DFT results

rhombohedral BrCl₂Rb (R3̄m, No. 166), in the unit cell of CsBrCl₂
functional: HSE
calculated energy gap: 3.83 eV

monoclinic AgCuSe₄ (P2₁/m, No. 11)
functional: HSE
calculated energy gap: 0.00 eV

scheelite O₄SrW, strained +1.5% in shear between [001] and [100]
functional: GGA-PBEsol
calculated energy gap: 4.34 eV

cubic RuSn (Pm3̄m, No. 221)
functional: HSE
calculated energy gap: 0.00 eV